Computed values

AgScSe2 in P-3m1, no. 164, Ag on the Sc site | r²SCAN with HSE06 band edges (remark: further charges may be stable) | transition level above valence band (0/-2) 0.19 eV | transition level below conduction band (0/-2) 1.33 eV
TaMnFe4 in F-43m, no. 216 | r²SCAN+SOC | orbital moments (spins along a, Ta) -0.040 μB | orbital moments (spins along a, Mn) -0.004 μB | orbital moments (spins along a, Fe) 0.041 μB
RhIrGe2 in Pmn21 | r2SCAN | states at Fermi level with spin-orbit coupling 0.49 per eV per atom
Be2SeS in I-42d, no. 122, S-site P, at the allowed chemical potentials that minimize its formation energy | r²SCAN with HSE06 band edges | formation energy with Fermi level at valence band top (charge +3) 2.06 eV | formation energy with Fermi level at valence band top (charge +2) 1.57 eV | formation energy with Fermi level at valence band top (charge +1) 1.12 eV | formation energy with Fermi level at valence band top (charge 0) 1.28 eV | formation energy with Fermi level at valence band top (charge -1) 2.48 eV
Pb2Sn2SeTe3 in R3m, no. 160, biaxially strained by -1% in the (0001) plane | MACE-MPA-0 (machine-learned potential) | lowest optical phonon at the zone centre (negative if imaginary) 35.56 cm⁻¹
TiNbMoCu5 in P4/mmm, no. 123 | optB88-vdW | calculated band gap 0.0 eV
orthorhombic LaGaO3, native Ga interstitial | r²SCAN with HSE06 band edges (remark: further charges may be stable) | transition level above valence band (+3/+1) 3.47 eV | transition level below conduction band (+3/+1) 1.95 eV
full-Heusler LuNi2Sn | r2SCAN | reflectance (450 nm) 40 % | reflectance (550 nm) 51 % | reflectance (633 nm) 59 % | reflectance (650 nm) 60 %
Au6In2Bi3Sb in Pm | PET-OMat-S (machine-learned potential) | bulk modulus 70 GPa
FeTi2O5 in C2/c, at 600 K | r²SCAN+U | frequency below which heat is carried (50%) 83 cm-1 | frequency below which heat is carried (90%) 331 cm-1
LaSe2 in I4/mmm | r²SCAN+rVV10 | field gradient Vzz (La) -0.53 ×10²¹ V/m² | field gradient's asymmetry (La) 0.00 | quadrupole coupling size (La) 2.63 MHz | highest NQR line (La) 0.563 MHz
CoNi3Si4 in Pm, no. 6 | r2SCAN | bulk modulus 190 GPa
NbVCu8 in Cmmm, no. 65 | PET-OMat-S (machine-learned potential) | lowest optical phonon at the zone centre (negative if imaginary) 103.5 cm⁻¹
ScHf3Ir2 in Pmc21, no. 26 | r2SCAN | mean interband ε2 from 800 to 2500 nm 24
Li7TaO6 in R3, no. 146, inner-shell 1s electrons of Li atoms, reference: lithium, in space group 229 | r2SCAN | binding energy from the valence band top 52.59 eV | binding energy shift -2.11 eV | initial state part of the shift -4.38 eV | screening part of the shift 2.26 eV
MgCl2 on WTeS | HSE06 with r²SCAN's spin-orbit shift | calculated lower sheet's gap 1.65 eV | calculated upper sheet's gap 7.44 eV
V4NiPd in P2/m, no. 10 | r2SCAN | volume 13 Å³/atom
LiBa2GaO4 in P21/m | r2SCAN | energy above hull 0.0 meV/atom | cohesive energy 5.04 eV/atom | density 5.55 g/cm³
Ag(BF4)F in C2/c | r2SCAN | energy above hull 9 meV/atom | cohesive energy 4.24 eV/atom | density 3.77 g/cm³
Sr2TaIr4Ge3 in P-4m2 | r2SCAN (remark: metallic, and in good metals electrons carry most of the heat) | bulk over shear modulus 2.35 | longitudinal sound speed 4.19 km/s | transverse sound speed 2.19 km/s | mean sound speed 2.45 km/s | Debye temperature 272 K | minimum lattice thermal conductivity 0.66 W/(m K)
SbO2 in Pnna, no. 52, hole-type charge carriers | HSE06+SOC | highest power factor over relaxation time (300 K) 9.8 ×10¹⁰ W/(m K² s) | highest power factor over relaxation time (600 K) 17 ×10¹⁰ W/(m K² s) | highest power factor over relaxation time (900 K) 20 ×10¹⁰ W/(m K² s)
LaTl5Po4 in C2/m, no. 12 | r²SCAN+rVV10 | electrons per atom (filled shells, Tl 6p) 1.2 | band centre from the valence band top (filled shells, Tl 6p) -3.12 eV | electrons per atom (filled shells, Po 6p) 4.3 | band centre from the valence band top (filled shells, Po 6p) -1.82 eV
BaFeSi4O10 in P4/nmm, no. 129 | r²SCAN+U | mean Bader charge (Ba) 1.71 e | mean Bader charge (Fe) 1.47 e | mean Bader charge (Si) 3.35 e | mean Bader charge (O) -1.66 e
LaSi10 in P63/mmc, no. 194 | r2SCAN | states at the Fermi level 0.32 per eV per atom